{"compound": "TiNb4", "space_group": "R-3m", "method": "DFT (LDA)", "unit cell volume (hexagonal axes) [Å³]": 256.4, "number of atoms in the cell": 15}
{"compound": "Ru4Pt3", "space_group": "Imm2", "method": "PET-OMat-S (machine-learned potential)", "volume of the unit cell (14 atoms) [Å³]": 203.5}
{"compound": "V2AuGe", "space_group": "I-4m2", "method": "DFT-r2SCAN", "volume of the conventional unit cell [Å³]": 122.9, "number of atoms in the cell": 8}
{"compound": "Mg4Zn3Ga", "space_group": "P4/mmm", "method": "DFT-PBEsol", "unit cell volume [Å³]": 141.2, "number of atoms in the cell": 8}